Calculated properties

BaPb [Cmcm, no. 63]; DFT (PBEsol); volume of the unit cell (Z = 4) 322.6 Å³; volume per atom 40.32 Å³
Ni5BiIn9 [P31m]; PET-OMat-S (machine-learned potential); volume of the unit cell 308.2 Å³; number of formula units Z 1
TiWSi4 [F222, no. 22]; DFT (PBE); volume of the unit cell 334.3 Å³; number of formula units Z 4
Ag2Al [C2/m]; EAM (force field); volume of the unit cell (12 atoms) 203.5 Å³
Al2B2N3Sb [P3m1, no. 156]; PET-OMAD-S (machine-learned potential); volume of the unit cell (8 atoms) 89.01 Å³
TiZrPtS6 [P3m1, no. 156]; rVV10; volume of the unit cell (9 atoms) 186.6 Å³; volume per atom 20.73 Å³
MgZnTe2O8 [P2]; rSCAN; volume of the unit cell 131.9 Å³; number of formula units Z 1
ZrSnF6 [Fm-3m, no. 225]; r²SCAN+rVV10; volume of the unit cell (Z = 4) 681.9 Å³; volume per atom 21.31 Å³
Sr2Au2AsPO8 [Amm2]; r2SCAN meta-GGA; volume of the unit cell (Z = 2) 413.2 Å³; volume per atom 14.76 Å³
BaGaAlSe4 [P4/nbm, no. 125]; r2SCAN meta-GGA; volume of the unit cell (Z = 2) 410.4 Å³; volume per atom 29.31 Å³
YRh4Cd [F-43m, no. 216]; r2SCAN meta-GGA; volume of the unit cell 405.4 Å³; number of formula units Z 4
scheelite-type NaTcO4 [I41/a]; r²SCAN+rVV10; volume of the unit cell (24 atoms) 316.1 Å³; volume per atom 13.17 Å³
NaScO2 [R-3m]; DFT (PBEsol); volume of the unit cell (hexagonal axes) 168.8 Å³; number of formula units Z 3
Ru5Al6 [Immm, no. 71]; r2SCAN meta-GGA; volume of the unit cell 313.4 Å³; number of formula units Z 2; volume per atom 14.24 Å³
BaSr2SnC [P4/mmm]; DFT-LDA; volume of the unit cell (Z = 1) 147.1 Å³
In3PAs2 [I-4m2, no. 119]; PET-OMAD-S (machine-learned potential); volume of the unit cell 327.3 Å³; number of formula units Z 2
B33 HfPt; optB88-vdW; volume of the unit cell (8 atoms) 150.9 Å³
NbBrCl [P3m1, no. 156]; rVV10 (remark: doubtful: the cells may be in different spin or electronic states, so their differences needn't come from the stated change); volume of the unit cell 65.19 Å³; number of formula units Z 1; volume per atom 21.73 Å³
ordered CdS0.5Te0.5 [P3m1, no. 156]; DFT (PBEsol); volume of the unit cell 234.9 Å³; number of atoms in the cell 8
Ni2Rh2Zn [C2/m, no. 12]; r2SCAN meta-GGA; volume of the unit cell (10 atoms) 124.6 Å³
Cu2Ge [Fm-3m, no. 225]; PET-MAD-S 1.6 (machine-learned potential); volume of the unit cell 177.7 Å³; number of formula units Z 4
Ni2AsSe2 [P6_3/mmc, no. 194]; r²SCAN+D3(BJ); volume of the unit cell (Z = 2) 164.6 Å³
CdS [P6_3mc, no. 186]; r2SCAN meta-GGA; volume of the unit cell (16 atoms) 406.2 Å³
Sc2BiTe [P-6m2, no. 187]; r²SCAN+rVV10; volume of the unit cell (Z = 1) 105.6 Å³; volume per atom 26.39 Å³